Simulation summary

Task: estimate the PET-OMat-S (machine-learned potential) result for tetragonal ordered HgS0.25Se0.5Te0.25 (space group No. 115).
Answer: conventional cell volume 250.3 Å³ and number of atoms in the cell 8

Q: What does rVV10 give for trigonal WMoSe3Te (space group No. 156)?
A: The conventional cell volume is 270.9 Å³ and the number of formula units Z is 2.

Q: What does GGA-PBE give for C15 HfW2 (space group No. 227)?
A: The conventional cell volume (24 atoms) is 442.0 Å³.

Q: What does RPBE give for monoclinic ordered Mg0.25Cd0.5Zn0.25O (space group No. 6)?
A: The conventional cell volume is 118.3 Å³ and the number of atoms in the cell is 8.